Q: What does SevenNet-l3i5 (machine-learned potential) give for Ir3Ni3Cu (Cm)?
A: The formation energy from the elements is 0.03 eV per atom.

Task: estimate the r2SCAN result for Li2RuCdH6 (Cm).
Answer: formation energy from the elements -0.27 eV per atom

Task: estimate the BEEF-vdW result for VSn2 (Fddd).
Answer: formation energy from the elements -0.01 eV per atom

Q: What does r2SCAN+U give for Nb2VO4 (Pbcn)?
A: The formation energy from the elements is -2.54 eV per atom.

Task: estimate the r2SCAN+D3(BJ) result for Ga2GeSe5 (Cmcm) (remark: doubtful: it includes the strain energy of another functional's geometry).
Answer: formation energy from the elements -0.30 eV per atom

Task: estimate the PBEsol result for Y6Al2O (Fm-3m).
Answer: formation energy from the elements -0.86 eV per atom

Task: estimate the r2SCAN result for Li2ReCl6 (P-31m).
Answer: formation energy from the elements -1.37 eV per atom

Q: What does r2SCAN give for WNi3Cu2 (C2/m)?
A: The formation energy from the elements is -0.03 eV per atom.

Q: What does HSE06+D3 give for Sr2Sn (Pnma)?
A: The formation energy from the elements is -0.78 eV per atom.

Task: estimate the PBEsol result for NbIr2Co (P4/mmm).
Answer: formation energy from the elements -0.49 eV per atom

Task: estimate the r2SCAN result for PtGe3P2 (P1).
Answer: formation energy from the elements -0.32 eV per atom

Q: What does r2SCAN give for Cu2CdSnSeTe3 (P1)?
A: The formation energy from the elements is -0.31 eV per atom.

Q: What does HSE06 give for ordered Mo0.625W0.375 (Cmmm) (remark: doubtful: it includes the strain energy of another functional's geometry)?
A: The formation energy from the elements is 0.00 eV per atom.

Task: estimate the r2SCAN result for ScTiSi2 (Amm2).
Answer: formation energy from the elements -0.78 eV per atom

Q: What does LDA give for MgNbCuNi (F-43m)?
A: The formation energy from the elements is -0.06 eV per atom.

Task: estimate the r2SCAN result for RaSeO3 (P21/m).
Answer: formation energy from the elements -2.01 eV per atom

Task: estimate the PBEsol result for Pr5Si4 (P41212).
Answer: formation energy from the elements -0.70 eV per atom

Q: What does r2SCAN+rVV10 give for NaSn5Br12 (C2/m)?
A: The formation energy from the elements is -0.86 eV per atom.

Q: What does r2SCAN give for La2Ni3Ga2 (Cmcm)?
A: The formation energy from the elements is -0.47 eV per atom.

Task: estimate the PBEsol result for CrRhAu (P4/nmm) (remark: not the ground state; doubtful).
Answer: formation energy from the elements 0.08 eV per atom

Q: What does r2SCAN+rVV10 give for Rb3Ce2PuTe6 (C2/m)?
A: The formation energy from the elements is -1.59 eV per atom.

Q: What does LDA give for Hf2ZrS4Te2 (P3m1) (remark: doubtful: it includes the strain energy of another functional's geometry)?
A: The formation energy from the elements is -1.37 eV per atom.

Task: estimate the r2SCAN result for La6YIn (P4/mmm).
Answer: formation energy from the elements -0.17 eV per atom

Task: estimate the r2SCAN result for Ce2RhIr3Si4 (P-4m2).
Answer: formation energy from the elements -1.13 eV per atom

Q: What does r2SCAN+rVV10 give for Rb2ThBr2Cl4 (I4/mmm)?
A: The formation energy from the elements is -2.32 eV per atom.

Task: estimate the AM05 result for SrNi2As2 (I4/mmm) (remark: doubtful: it relaxed to a cell whose proportions differ from the given one's by over 8%).
Answer: formation energy from the elements -0.69 eV per atom

Task: estimate the r2SCAN result for YScMg2 (P4/mmm).
Answer: formation energy from the elements -0.06 eV per atom

Q: What does r2SCAN+rVV10 give for Zn5Se4S (I-4)?
A: The formation energy from the elements is -0.85 eV per atom.

Task: estimate the r2SCAN result for Na3AlP3O9N (P213).
Answer: formation energy from the elements -2.45 eV per atom

Q: What does LDA give for Cd2HgSe2Te (Imm2) (remark: doubtful: it includes the strain energy of another functional's geometry)?
A: The formation energy from the elements is -0.36 eV per atom.

Q: What does HSE06, corrected for spin-orbit coupling give for Bi2MoO6 (P21/c)?
A: The formation energy from the elements is -1.45 eV per atom.

Q: What does r2SCAN give for RbCuScF6 (P312)?
A: The formation energy from the elements is -3.14 eV per atom.